First-principles data

Formula  Symmetry  Method  Unit cell volume [Å³]  Number of atoms in the cell
HgCl2  Pnma  r²SCAN+D4  326.2  12